Formula; Space group; System; Theory; Remark; Result; experiment
CsCl-type GaRu; -; -; r2SCAN; -; "crystal density 10.52 g/cm³; formation energy ΔE_cp relative to the most competing phases 5 meV atom⁻¹; cohesive energy E_c 4.89 eV/atom; N(E_F) 0.88 per eV per atom"; -
GaCuO2; C2, no. 5; C2 order; PBEsol; -; "crystal density 6.019 g/cm³; nearest-neighbor distance averaged over all atoms 1.880 Å; a-axis length 6.499 Å; cell parameter along the b axis 8.691 Å; unit cell dimension c 6.546 Å; β (conventional cell) 99.42 degrees"; GaCuO2 (R-3m): density = 6.034 g/cm³ (X-ray)
MoV8Gd7F48; C2/m, no. 12; -; r²SCAN+U; -; "crystal density 3.90 g/cm³; formation energy ΔE_cp relative to the most competing phases 66 meV atom⁻¹"; -
amorphous Hf88Mg12 oxide; -; -; r²SCAN+rVV10; a learned potential made the glass; "mass per unit volume 8.929 g/cm³; Young's modulus 145.697 GPa; mean cation coordination number 6.170; average bond length 2.098 Å; formation energy relative to the pure elements -3.656 eV/atom"; -
BiAc2LaO4Te2; Cm, no. 8; -; r²SCAN+rVV10; -; "crystal density 8.11 g/cm³; cohesive energy E_c 5.79 eV/atom"; -
amorphous Mg38Al31Si31 oxide; -; -; r²SCAN+rVV10; a learned potential made the glass; volumetric mass density 2.84 g/cm³; -
Ru2Ba3O10; Cm, no. 8; -; r2SCAN; -; "crystal density 4.71 g/cm³; formation energy ΔE_cp relative to the most competing phases 42 meV atom⁻¹; cohesive energy E_c 5.00 eV/atom"; -
Al0.71La0.15Ba0.14O0.838N0.394 glass; -; -; r²SCAN+rVV10; a learned potential made the glass; volumetric mass density 4.16 g/cm³; -
InGa6P4Sb3; Cm; -; r2SCAN; -; "crystal density 4.981 g/cm³; nearest-neighbor distance averaged over all atoms 2.437 Å; a-axis length 13.66 Å; cell parameter along the b axis 4.091 Å; unit cell dimension c 12.25 Å; β (conventional cell) 95.51 degrees"; -
FeNi3Y4O12; P-1, no. 2; -; r²SCAN+U; -; crystal density 5.98 g/cm³; -
Cs8O5N9SeF; P1, no. 1; -; r²SCAN+rVV10; -; "crystal density 4.04 g/cm³; formation energy ΔE_cp relative to the most competing phases 36 meV atom⁻¹; cohesive energy E_c 3.77 eV/atom"; -
(ZnO)0.598(In2O3)0.087(SnO2)0.163(SiO2)0.152 glass; -; -; r²SCAN+rVV10; a learned potential made the glass; volumetric mass density 5.55 g/cm³; -